Computed values

We ran r2SCAN on ZrTiSbAs (P-3m1) and found that its zirconium electric field gradient (Vzz) is -1.89 ×10²¹ V/m², its EFG asymmetry parameter η at the Zr site is 0.00, its magnitude of CQ(Zr) is 8.06 MHz, its frequency of the uppermost Zr NQR line is 2.42 MHz, its titanium electric field gradient (Vzz) is -1.26 ×10²¹ V/m² and its EFG asymmetry parameter η at the Ti site is 0.00.

We ran r2SCAN+rVV10 with HSE06 band edges on the Sb_Sn defect in tetragonal SnF4 (I4/mmm) (growth conditions most conducive to defect formation) and found that its E_f(q = +1, EF = E_VBM) is -3.40 eV and its E_f(q = -1, EF = E_VBM) is 5.96 eV.

We ran r2SCAN on cubic HfPtCuIn (F-43m) and found that its bulk modulus K is 163 GPa.

When TaIrPtNi (I-4m2) is calculated with PET-OMat-S (machine-learned potential), the bulk modulus K is 259 GPa.